{"compound": "orthorhombic AuPtSr3", "space_group": "Cmmm, #65", "method": "r²SCAN", "imaginary part of the dielectric constant due to interband transitions at 3 eV": 4.4, "imaginary part of the dielectric constant due to interband transitions at 5 eV": 5.1}
{"compound": "tetragonal ZnNi9Fe2", "space_group": "P4/mmm, #123", "system": "neutral V(Ni) (site 1 of 4), 48-site supercell, all Δμ = 0 relative to the elemental phases", "method": "PBEsol", "formation energy [eV]": 1.42}
{"compound": "monoclinic C17H15BrO2", "space_group": "P21, #4", "method": "r²SCAN+rVV10", "effective electron mass in the a direction [m_e]": 3.4, "b-axis electron effective mass [m_e]": 18}
{"compound": "hexagonal V5Ge3", "space_group": "P63/mcm, #193", "system": "uniaxially strained by -1% along [1-100]", "method": "PET-OMat-S (machine-learned potential)", "E(ε) − E(0) [meV/atom]": 0.493, "applied uniaxial stress (σ > 0 for tension) [GPa]": -1.218}